Computed values

crystal	space group	system	experiment	method	result
Fe2Co3O8	R-3m, no. 166	-	-	r²SCAN+U	density 5.38 g/cm³; ΔE vs. competing phases 146 meV atom⁻¹
TiSi3C4	P3m1, no. 156	-	-	GFN1-xTB (tight binding)	volume per atom 11.3 Å^3/atom
β-tin(II) telluride	-	-	bulk modulus = 43.3 GPa (cubic, single crystal, 250 K, from single-crystal elastic constants)	PBEsol	bulk modulus K 48 GPa
antifluorite lithium selenide	Fm-3m, no. 225	at 2 GPa	-	GW (G₀W₀@PBEsol)	calculated minimum vertical band gap 5.198 eV